Computed values

Q: What does r2SCAN meta-GGA give for spinel ZnGa₂O₄ [Fd3̄m] (no spin)?
A: The density is 6.18 g/cm³ and the cohesive energy is 4.66 eV/atom.
When ZnGa2O4 (spinel, Fd-3m) is measured, the density is 6.08 g/cm³ (X-ray density).

Q: What does r2SCANh give for PdSi₂₆C₂₇ [F4̄3m]?
A: The density is 3.44 g/cm³ and the energy above competing phases is 109 meV/atom.

Task: estimate the r2SCAN+rVV10 result for Ir₂AsP₃ [P2₁].
Answer: density 9.70 g/cm³, energy above competing phases 14 meV/atom and cohesive energy 5.57 eV/atom

Task: estimate the r2SCAN+rVV10 result for non-crystalline Hf₀.₆Ta₀.₄O₂.₂ (remark: a learned potential made the glass).
Answer: density 8.631 g/cm³, Young's modulus 129.920 GPa, mean coordination of the cations 6.138, mean bond length 2.062 Å and formation energy -3.425 eV/atom

Q: What does r2SCAN meta-GGA give for Na2CaTi3W3FeCo5As9 [P31m]?
A: The density is 7.25 g/cm³, the energy above competing phases is 41 meV/atom and the cohesive energy is 4.56 eV/atom.

Task: estimate the r2SCAN+rVV10 result for Rb2TeO3 [C2/m].
Answer: density 4.23 g/cm³, energy above competing phases 13 meV/atom and cohesive energy 3.76 eV/atom

Q: What does r2SCAN+rVV10 give for amorphous Al78Si16B6 oxynitride with 35% N (remark: a learned potential made the glass)?
A: The density is 3.026 g/cm³, the Young's modulus is 176.075 GPa, the mean coordination of the cations is 4.257, the mean bond length is 1.800 Å and the formation energy is -2.418 eV/atom.

Task: estimate the r2SCAN+rVV10 result for amorphous Si74Al18Zr8 oxynitride with 74% N (remark: a learned potential made the glass).
Answer: density 3.217 g/cm³, Young's modulus 198.720 GPa, mean coordination of the cations 4.157, mean bond length 1.793 Å and formation energy -1.600 eV/atom